Li17Zn15N16 (I-43m) by DFT (r2SCAN) -> cell volume V (96 atoms) 915.8 Å³, volume per atom 9.540 Å³
Mn2NiSn (P4/mmm) by MACE-MPA-0 (machine-learned potential) -> unit cell volume (Z = 1) 58.25 Å³
InPbO3 (P-31m) by DFT-LDA -> volume of the conventional unit cell (10 atoms) 175.3 Å³
Ga3Te2Se2 (C2/m) by DFT (PBEsol) -> volume of the unit cell 326.3 Å³, number of atoms in the cell 14, volume per atom 23.30 Å³
YF3 (Cmcm) by DFT (PBE) -> cell volume 198.1 Å³, number of formula units Z 4
A15 triniobium germanide by DFT (PBE) -> unit cell volume 137.6 Å³, number of formula units Z 2, volume per atom 17.20 Å³
SrOBr2 (R3m) by DFT (r2SCAN) -> cell volume V (hexagonal axes, 12 atoms) 344.9 Å³
MgCd2Se3 (Imm2) by hybrid DFT (HSE06) -> conventional cell volume (Z = 2) 336.4 Å³, volume per atom 28.03 Å³
Mg5S3Se2 (R3m) by DFT (PBEsol) -> volume of the conventional unit cell (hexagonal axes, 30 atoms) 717.6 Å³
Ir2Pt3 (R-3m) by PET-OMat-S (machine-learned potential) -> cell volume (hexagonal axes, Z = 3) 227.4 Å³
ZrTiN (Pmn2_1) by DFT (PBEsol) -> unit cell volume 83.40 Å³, number of formula units Z 2
ε-trinickel nitride by DFT (PBE) -> cell volume V 79.47 Å³, number of atoms in the cell 8, volume per atom 9.934 Å³
TlPbCl2Br (Pmma) by DFT (PBEsol) -> unit-cell volume (Z = 2) 354.9 Å³
lithium indium ditelluride (P3m1) by DFT (PBEsol) -> conventional cell volume (Z = 1) 128.0 Å³
InGa3Sb4 (R3m) by DFT (PBE) -> cell volume (hexagonal axes) 768.8 Å³, number of formula units Z 3
Ni3Sn3In (Cm) by DFT (PBE) -> unit-cell volume 257.4 Å³, number of formula units Z 2
V2WRh9 (P4/mmm) by DFT (r2SCAN) -> unit cell volume 163.9 Å³, number of formula units Z 1, volume per atom 13.66 Å³
K2MoF6 (P-3m1) by r2SCAN+U -> cell volume 135.7 Å³, number of atoms in the cell 9
Ta6Te3S (Amm2) by rev-vdW-DF2 -> cell volume V 433.6 Å³, number of atoms in the cell 20
Mg4Te3S (P-43m) by AM05 -> conventional cell volume 245.6 Å³, number of atoms in the cell 8, volume per atom 30.71 Å³
Bi2CdO5 (Pbca) by DFT (r2SCAN) -> unit cell volume 956.8 Å³, number of formula units Z 8
DyCuOSe (P4/nmm) by DFT (r2SCAN) -> conventional cell volume 130.2 Å³, number of atoms in the cell 8
InGaS2 (P-3m1) by PBEsol+D3 -> cell volume (8 atoms) 184.1 Å³, volume per atom 23.01 Å³
Ni5AuZn4 (P4/mmm) by DFT (r2SCAN) -> cell volume V 120.3 Å³, number of formula units Z 1
Ta3Os2 (Cmm2) by DFT (r2SCAN) -> cell volume V (60 atoms) 983.4 Å³
monoclinic LiYO2 by DFT (r2SCAN) -> volume of the conventional unit cell 207.4 Å³, number of atoms in the cell 16
LaCu (R-3m) by vdW-DF2 -> unit cell volume (hexagonal axes, Z = 6) 340.3 Å³
Ni2Co5CuAl8 (Amm2) by MACE-MPA-0 (machine-learned potential) -> unit-cell volume (32 atoms) 379.4 Å³, volume per atom 11.86 Å³
Zr4GeSb7 (Pm) by DFT (PBEsol) -> unit-cell volume (Z = 1) 273.0 Å³, volume per atom 22.75 Å³
Au2Cu (Cmmm) by EAM (force field) -> cell volume (12 atoms) 178.5 Å³, volume per atom 14.87 Å³
Na2UB2O7 (C2/c) by DFT (r2SCAN) -> volume of the unit cell (48 atoms) 595.7 Å³
LaAlS3 (I-4m2) by PBE+D3(BJ) -> unit cell volume 255.1 Å³, number of formula units Z 2